a learned potential, on slabs that it relaxed and DFT didn't predicts that CeB2C in R-3m has a mean surface energy of the equilibrium shape, from slabs that a learned potential relaxed and DFT didn't of 1.87 J/m², a share of the equilibrium shape on its main form of face, from slabs that a learned potential relaxed and DFT didn't of 34 %, a flatness of the equilibrium shape, from slabs that a learned potential relaxed and DFT didn't of 1.15, an elongation of the equilibrium shape, from slabs that a learned potential relaxed and DFT didn't of 1 and a sphericity of the equilibrium shape, from slabs that a learned potential relaxed and DFT didn't of 0.95.